[r2SCAN+rVV10] HgCd₃Se₈ (space group R-3, #148): total magnetic moment = 0.00 μB/formula unit
[r2SCANh] Zn16Nb7PN24 (space group Pm): magnetic moment = 0.00 μB/formula unit
[r2SCAN+rVV10] KLi₆I₇ (space group Cmc2₁, #36): total spin moment = 0.00 μB/formula unit
[PBE] Ca₂NdIn (space group Fm-3m, #225) (remark: another spin order may be lower): total spin moment = 4.61 μB per formula unit